DFT results

Compound  Space group  Functional  Result
Cd2ZnTe2Se  Cmc21, orthorhombic  r²SCAN+rVV10 and r²SCAN  largest squared electromechanical coupling factor for thickness-shear vibration 0.7 %; max. e31,f (clamped film) 0.17 C m⁻²; max. energy harvesting FoM 0.3 GPa
ScMg3Ni4  P4/mmm, tetragonal  r2SCAN  reflectance at a wavelength of 450 nm 40 %; reflectance at a wavelength of 550 nm 53 %; reflectance at a wavelength of 633 nm 61 %; reflectance at a wavelength of 650 nm 61 %
In4NP2As  Cm  GFN1-xTB (tight binding)  lowest Γ-point phonon frequency excluding acoustic modes (imaginary reported as negative) 29.37 cm-1
La2RhPt3Si4  P-4m2, tetragonal  r2SCAN  Rh local moment 0.22 Bohr magnetons